| crystal | space group | theory | remark | energy released on reaction with solid magnesium [eV per Mg atom] |
|---|---|---|---|---|
| Zr6ZnTl | Pm-3 | DFT-r2SCAN | the crystal is unstable | 0.12 |
| MgNiSi$_{2}$ | P2$_{1}$/m | DFT-r2SCAN | the crystal is unstable | 0.35 |